DFT results

MoTa2 in I4/mmm by DFT-r2SCAN -> unit cell volume 102.5 Å³, number of formula units Z 2
Y2GeS in I-42d by DFT-HSE06 -> unit cell volume (Z = 4) 506.4 Å³
GaIn3PAs3 in P3m1 by rMS-RPBEl -> unit cell volume (8 atoms) 215.8 Å³
Bi2O2SeCl in P4/nmm by r2SCAN+rVV10 -> unit cell volume (Z = 2) 232.0 Å³, volume per atom 19.33 Å³
Sn (tin) in P43212 by DFT-r2SCAN -> unit cell volume (12 atoms) 373.6 Å³
BeCd3S4 in I-42m by DFT-r2SCAN -> unit cell volume (Z = 2) 352.5 Å³
SnNi3 in P63/mmc by DFT-PBE -> unit cell volume (8 atoms) 106.7 Å³
MnCrTe2 in P-3m1 by DFT-PBEsol -> unit cell volume (4 atoms) 83.36 Å³